{"formula": "BaAu2SiTe4", "sg": "I-42m", "xc": "r2SCAN+rVV10", "(ρλ)_max (worst transport axis) [×10⁻¹⁶ Ω m²]": 299}